| compound | symmetry | method | result |
|---|---|---|---|
| tetragonal Ba2CaCu2 | #127 | r²SCAN | Ba 5p electron count per atom (filled states) 6.0; band center ε_5p − E_F of occupied Ba states -14.19 eV; Cu 3d electron count per atom (filled states) 9.9; band center ε_3d − E_F of occupied Cu states -2.82 eV |
| Zr5Ga2Sb2 | Cmce | r²SCAN | Sb 5s electron count per atom (filled states) 1.5; band center ε_5s − E_F of occupied Sb states -9.93 eV; Sb 5p electron count per atom (filled states) 3.6; band center ε_5p − E_F of occupied Sb states -3.21 eV |
| cubic La3Rh4Ga4 | #217 | r²SCAN | La 5d electron count per atom (filled states) 2.1; band center ε_5d − E_F of occupied La states -2.29 eV; La 4f electron count per atom (filled states) 0.2; band center ε_4f − E_F of occupied La states -1.54 eV; Rh 4d electron count per atom (filled states) 8.3; band center ε_4d − E_F of occupied Rh states -2.55 eV |
| orthorhombic Sr3Ga2GeSi | #44 | r²SCAN | Ga 4s electron count per atom (filled states) 1.2; band center ε_4s − E_F of occupied Ga states -6.93 eV; Ga 4p electron count per atom (filled states) 2.6; band center ε_4p − E_F of occupied Ga states -2.81 eV; Ge 4s electron count per atom (filled states) 1.5; band center ε_4s − E_F of occupied Ge states -8.35 eV |
| trigonal TlGeVI6 | #149 | r2SCAN+U+rVV10 | V 3d electron count per atom (filled states) 3.7; mean energy of the filled vanadium 3d states measured from the valence band edge -1.09 eV; I 5p electron count per atom (filled states) 5.2; mean energy of the filled iodine 5p states measured from the valence band edge -2.02 eV |
| BaAg3Sn | Imma | r²SCAN | Ba 5p electron count per atom (filled states) 6.0; band center ε_5p − E_F of occupied Ba states -14.29 eV; Ag 4d electron count per atom (filled states) 9.9; band center ε_4d − E_F of occupied Ag states -5.06 eV; Sn 5s electron count per atom (filled states) 1.6; band center ε_5s − E_F of occupied Sn states -7.52 eV |
| monoclinic C10H8Br2Cl2CuN2 | #14 | r2SCAN+rVV10 | C 2p electron count per atom (filled states) 2.8; mean energy of the filled carbon 2p states measured from the valence band edge -5.68 eV; Br 4p electron count per atom (filled states) 4.9; mean energy of the filled bromine 4p states measured from the valence band edge -3.00 eV; Cl 3p electron count per atom (filled states) 5.6; mean energy of the filled chlorine 3p states measured from the valence band edge -1.67 eV |
| BaNpTcO6 | P312 | r2SCAN+U | Ba 5p electron count per atom (filled states) 5.9; mean energy of the filled barium 5p states measured from the valence band edge -11.70 eV; Np 6d electron count per atom (filled states) 1.6; mean energy of the filled neptunium 6d states measured from the valence band edge -4.83 eV; Np 5f electron count per atom (filled states) 3.6; mean energy of the filled neptunium 5f states measured from the valence band edge -2.65 eV |
| tetragonal CH10BN3 | #141 | r2SCAN+rVV10 | C 2p electron count per atom (filled states) 1.8; mean energy of the filled carbon 2p states measured from the valence band edge -6.15 eV; H 1s electron count per atom (filled states) 0.7; mean energy of the filled hydrogen 1s states measured from the valence band edge -4.42 eV; B 2p electron count per atom (filled states) 2.9; mean energy of the filled boron 2p states measured from the valence band edge -0.95 eV |
| orthorhombic Ba4Ag3Sn | #25 | r²SCAN | Ba 5p electron count per atom (filled states) 6.0; band center ε_5p − E_F of occupied Ba states -14.38 eV; Ag 4d electron count per atom (filled states) 9.9; band center ε_4d − E_F of occupied Ag states -4.88 eV; Sn 5s electron count per atom (filled states) 1.7; band center ε_5s − E_F of occupied Sn states -6.80 eV |
| hexagonal La2Au3Ga6 | #189 | r²SCAN | Ga 4s electron count per atom (filled states) 1.2; band center ε_4s − E_F of occupied Ga states -6.26 eV; Ga 4p electron count per atom (filled states) 2.2; band center ε_4p − E_F of occupied Ga states -3.13 eV |
| monoclinic Eu2InNbO6 | #14 | r²SCAN | In 5p electron count per atom (filled states) 0.7; mean energy of the filled indium 5p states measured from the valence band edge -6.82 eV; Nb 4d electron count per atom (filled states) 2.6; mean energy of the filled niobium 4d states measured from the valence band edge -6.71 eV; O 2p electron count per atom (filled states) 4.9; mean energy of the filled oxygen 2p states measured from the valence band edge -5.46 eV |
| C19H11NO3 | P-1 | r2SCAN+rVV10 | C 2p electron count per atom (filled states) 2.7; mean energy of the filled carbon 2p states measured from the valence band edge -5.16 eV; H 1s electron count per atom (filled states) 0.7; mean energy of the filled hydrogen 1s states measured from the valence band edge -6.05 eV; O 2p electron count per atom (filled states) 4.6; mean energy of the filled oxygen 2p states measured from the valence band edge -4.20 eV |
| monoclinic RbNp(PO4)2 | #12 | r2SCAN+U | Rb 4p electron count per atom (filled states) 6.0; mean energy of the filled rubidium 4p states measured from the valence band edge -7.87 eV; Np 6d electron count per atom (filled states) 1.5; mean energy of the filled neptunium 6d states measured from the valence band edge -4.32 eV; Np 5f electron count per atom (filled states) 3.5; mean energy of the filled neptunium 5f states measured from the valence band edge -1.30 eV |
| YbSb2S4 | Pnma | r²SCAN | Yb 5d electron count per atom (filled states) 1.8; Yb 4f electron count per atom (filled states) 13.5; band center ε_4f − E_F of occupied Yb states -1.09 eV; Sb 5s electron count per atom (filled states) 1.8; band center ε_5s − E_F of occupied Sb states -8.60 eV; Sb 5p electron count per atom (filled states) 2.4 |
| ZnAlON | Pca21 | r²SCAN | N 2p electron count per atom (filled states) 4.8; mean energy of the filled nitrogen 2p states measured from the valence band edge -2.68 eV |
| hexagonal Ba5Ga3Al2Sn | #187 | r²SCAN | Ba 5p electron count per atom (filled states) 6.0; band center ε_5p − E_F of occupied Ba states -14.47 eV; Ga 4s electron count per atom (filled states) 1.1; band center ε_4s − E_F of occupied Ga states -6.61 eV; Ga 4p electron count per atom (filled states) 2.7; band center ε_4p − E_F of occupied Ga states -2.76 eV |
| tetragonal La7Pd2Zn | #127 | r²SCAN | La 5d electron count per atom (filled states) 2.3; band center ε_5d − E_F of occupied La states -1.24 eV; La 4f electron count per atom (filled states) 0.1; band center ε_4f − E_F of occupied La states -1.24 eV; Pd 4d electron count per atom (filled states) 9.2; band center ε_4d − E_F of occupied Pd states -3.48 eV |
| CsInP2O7 | P21/c | r²SCAN | Cs 5p electron count per atom (filled states) 6.0; mean energy of the filled cesium 5p states measured from the valence band edge -5.67 eV; In 5s electron count per atom (filled states) 0.5; mean energy of the filled indium 5s states measured from the valence band edge -6.60 eV; In 5p electron count per atom (filled states) 0.8; mean energy of the filled indium 5p states measured from the valence band edge -4.87 eV |
| orthorhombic MgIr6Al5 | #71 | r²SCAN | Ir 5d electron count per atom (filled states) 8.2; band center ε_5d − E_F of occupied Ir states -3.54 eV; Al 3p electron count per atom (filled states) 2.2; band center ε_3p − E_F of occupied Al states -5.03 eV |
| Pb7TeBr12 | R-3 | r2SCAN+rVV10 | Pb 6s electron count per atom (filled states) 2.0; mean energy of the filled lead 6s states measured from the valence band edge -6.77 eV; Pb 6p electron count per atom (filled states) 1.4; Te 5s electron count per atom (filled states) 1.8; mean energy of the filled tellurium 5s states measured from the valence band edge -10.02 eV; Te 5p electron count per atom (filled states) 4.5 |
| Tl2Zn3RuF12 | R-3m | r²SCAN | Ru 4d electron count per atom (filled states) 5.6; mean energy of the filled ruthenium 4d states measured from the valence band edge -4.00 eV; F 2p electron count per atom (filled states) 5.7; mean energy of the filled fluorine 2p states measured from the valence band edge -4.36 eV |
| monoclinic Rb3K2NpO6 | #12 | r²SCAN | Rb 4p electron count per atom (filled states) 5.9; mean energy of the filled rubidium 4p states measured from the valence band edge -10.03 eV; K 3p electron count per atom (filled states) 6.0; mean energy of the filled potassium 3p states measured from the valence band edge -11.97 eV; Np 6d electron count per atom (filled states) 1.8; mean energy of the filled neptunium 6d states measured from the valence band edge -2.51 eV |
| tetragonal NiCu6Ga | #139 | r²SCAN | Ga 4p electron count per atom (filled states) 2.7; band center ε_4p − E_F of occupied Ga states -4.30 eV |